Crystal & Space group & System & Method & Remark & Result \\
\hline
Ga27As26N & P1 & point defect As_N, in the growth limit that most favours this defect & r2SCAN with HSE06 band edges & Its formation energy is below zero at every Fermi level, so either the crystal takes up this defect in bulk, or a competing phase that would limit it isn't listed & ΔEf(q = 0) with the Fermi energy at the VBM -1.28 eV \\
BiBO3 & P21/c & Eu on Bi's site, in the growth that favours it most & r2SCAN with HSE06 band edges & - & ΔEf(q = 0) with the Fermi energy at the VBM 0.53 eV; ΔEf(q = -1) with the Fermi energy at the VBM 2.99 eV; ΔEf(q = -2) with the Fermi energy at the VBM 6.93 eV \\